DFT results

We ran r2SCAN + spin-orbit coupling on mobile holes (h⁺) in CaLa2PtO6 in P2_1/c, monoclinic (remark: The holes are so heavy that they may hop rather than move in bands, which the calculation assumes) and found that its Seebeck coefficient at 900 K (doping 1e+18 per cm³) is 822 μV/K, its Seebeck coefficient at 900 K (doping 1e+19 per cm³) is 623 μV/K, its Seebeck coefficient at 900 K (doping 1e+20 per cm³) is 425 μV/K and its Seebeck coefficient at 900 K (doping 1e+21 per cm³) is 225 μV/K.
When electrons in CaCl2·6H2O in P321 is calculated with r2SCAN + spin-orbit coupling, the Seebeck coefficient at 900 K (doping 1e+18 per cm³) is -538 μV/K, the Seebeck coefficient at 900 K (doping 1e+19 per cm³) is -342 μV/K and the Seebeck coefficient at 900 K (doping 1e+20 per cm³) is -159 μV/K.